Q: What does DFT-HSE06 give for ordered PbS0.4Se0.2Te0.4(010) in No. 44 (12.4 Å film)?
A: The mean distance to the nearest neighbour is 2.862 Å, the distance between the film's outermost nuclei is 10.06 Å and the shortest distance between two atoms is 2.681 Å.

Task: estimate the DFT-r2SCAN result for Pb2TaRuO6(11-20) in No. 148 (5.6 Å film).
Answer: mean distance to the nearest neighbour 1.991 Å, distance between the film's outermost nuclei 4.945 Å and shortest distance between two atoms 1.763 Å

Q: What does DFT-r2SCAN give for Al3As2Sb in No. 157 (on the lattice of Ga3As2Sb)?
A: The mean distance to the nearest neighbour is 2.483 Å and the mean distance from the Al site to its 4 nearest neighbours is 2.524 Å.

Task: estimate the DFT-r2SCAN result for SrThCl6 in No. 148 (+1.5% shear strain between [11-20] and [0001]).
Answer: mean distance to the nearest neighbour 2.721 Å, shortest distance from Cl to its first shell of neighbours 2.695 Å and longest distance from Cl to its first shell of neighbours 2.918 Å

Task: estimate the DFT-PBEsol result for Fe5Co(11-20) in No. 164 (7.9 Å film).
Answer: mean distance to the nearest neighbour 2.393 Å, distance between the film's outermost nuclei 5.946 Å and shortest distance between two atoms 2.357 Å

Q: What does DFT-r2SCAN give for Ca3Cd2Cu2As4 in P-3m1 (-2.25% biaxial strain in the (11-20) plane, other dimensions held)?
A: The mean distance to the nearest neighbour is 2.645 Å, the shortest distance from Cd to its first shell of neighbours is 2.624 Å and the longest distance from Cd to its first shell of neighbours is 3.076 Å.

Q: What does DFT-HSE06 give for CsHBr2 in No. 140 (+0.75% shear strain between [110] and [001])?
A: The mean distance to the nearest neighbour is 2.218 Å, the shortest distance from Cs to its first shell of neighbours is 3.775 Å and the longest distance from Cs to its first shell of neighbours is 3.798 Å.

Task: estimate the DFT-r2SCAN result for InGa5As6 in Pmm2 (on the lattice of InGa5P6).
Answer: mean distance to the nearest neighbour 2.376 Å and mean distance from the As site to its 4 nearest neighbours 2.395 Å

Q: What does DFT-PBEsol give for Fe3Co5 in No. 25 (on the lattice of Ir3Co5)?
A: The mean distance to the nearest neighbour is 2.463 Å and the mean distance from the Fe site to its 12 nearest neighbours is 2.583 Å.

Q: What does DFT-HSE06 give for an ultrathin sheet of ordered Hf0.25Zr0.25Ti0.5Se2?
A: The mean distance to the nearest neighbour is 2.583 Å, the height between the outermost atoms is 3.109 Å, the lattice constant a is 7.329 Å, the lattice constant b is 12.70 Å, the mean distance from Hf to its 6 nearest neighbours is 2.648 Å and the mean distance from Zr to its 6 nearest neighbours is 2.667 Å.

Q: What does r2SCAN+D3(BJ) give for an ultrathin sheet of titanium monotelluride in No. 129 (1 layer)?
A: The mean distance to the nearest neighbour is 2.819 Å, the height between the outermost atoms is 4.120 Å and the lattice constant a is 3.551 Å.

Q: What does DFT-PBEsol give for a (010) film of Y2ScRh3 (about 14 Å thick ({110} on the underlying cubic axes), with Ir for the outermost Rh)?
A: The mean distance to the nearest neighbour is 2.778 Å, the height between the outermost atoms is 11.84 Å and the distance from a replaced site to the nearest atom of the rest of the film is 2.610 Å.

Q: What does DFT-r2SCAN give for GaAlAs2 in P21/m (on the lattice of GaAlP2)?
A: The mean distance to the nearest neighbour is 2.373 Å and the mean distance from the As site to its 4 nearest neighbours is 2.374 Å.

Task: estimate the DFT-r2SCAN result for ordered LaYP0.5Sb0.5Bi in No. 10 (+2.4% biaxial strain in the (100) plane, other dimensions held).
Answer: mean distance to the nearest neighbour 3.155 Å, shortest distance from La to its first shell of neighbours 3.092 Å and longest distance from La to its first shell of neighbours 3.313 Å

Q: What does DFT-r2SCAN give for Ca2NbN3 in No. 15 (-3% biaxial strain in the (010) plane, other dimensions held)?
A: The mean distance to the nearest neighbour is 2.050 Å, the shortest distance from Nb to its first shell of neighbours is 1.861 Å and the longest distance from Nb to its first shell of neighbours is 2.006 Å.

Q: What does DFT-r2SCAN give for La3Rh2PtSn3(10-10) in No. 189 (12.9 Å film)?
A: The mean distance to the nearest neighbour is 2.848 Å, the distance between the film's outermost nuclei is 11.66 Å and the shortest distance between two atoms is 2.678 Å.